rhombohedral ZrSiC$_2$ in R3m by PBEsol (remark: doubtful: the cell is unstable against strain in DFT) → elastic tensor component C$_{11}$ 283.5 GPa, elastic tensor component C$_{12}$ 93.79 GPa, elastic tensor component C$_{13}$ 96.72 GPa, elastic tensor component C$_{33}$ 362.4 GPa, elastic tensor component C$_{44}$ -18.51 GPa
NbSiC in P4/nmm by SevenNet-0 (machine-learned potential) → elastic tensor component C$_{11}$ 365.8 GPa, elastic tensor component C$_{12}$ 223.8 GPa, elastic tensor component C$_{13}$ 128.6 GPa, elastic tensor component C$_{33}$ 442.4 GPa, elastic tensor component C$_{44}$ -2.32 GPa
rhombohedral CuLaSe$_2$ in R-3m by PBEsol → elastic tensor component C$_{11}$ 53.06 GPa, elastic tensor component C$_{12}$ 28.90 GPa, elastic tensor component C$_{13}$ 42.14 GPa, elastic tensor component C$_{33}$ 108.1 GPa, elastic tensor component C$_{44}$ -1.51 GPa
tetragonal Al (aluminum) in I4$_1$/amd by PBEsol (remark: doubtful: the cell is unstable against strain in DFT) → elastic tensor component C$_{11}$ -1685 GPa, elastic tensor component C$_{12}$ 1856 GPa, elastic tensor component C$_{13}$ 28.32 GPa, elastic tensor component C$_{33}$ 142.8 GPa, elastic tensor component C$_{44}$ -34.51 GPa
cubic AgMgP in F-43m by PET-OMAD-S (machine-learned potential) → elastic tensor component C$_{11}$ 68.61 GPa, elastic tensor component C$_{12}$ 82.06 GPa, elastic tensor component C$_{44}$ 22.33 GPa
AuF in Fm-3m by PET-OMAD-S (machine-learned potential) (remark: doubtful: the cell is unstable against strain in DFT) → elastic tensor component C$_{11}$ 71.34 GPa, elastic tensor component C$_{12}$ 120.1 GPa, elastic tensor component C$_{44}$ -20.99 GPa
full-Heusler Pd$_2$LiGe by PET-OMAD-S (machine-learned potential) → elastic tensor component C$_{11}$ 131.3 GPa, elastic tensor component C$_{12}$ 135.1 GPa, elastic tensor component C$_{44}$ 71.01 GPa
cubic Ni$_2$TiB in Fm-3m by PBEsol (remark: doubtful: the cell is unstable against strain in DFT) → elastic tensor component C$_{11}$ 225.4 GPa, elastic tensor component C$_{12}$ 230.5 GPa, elastic tensor component C$_{44}$ -211.1 GPa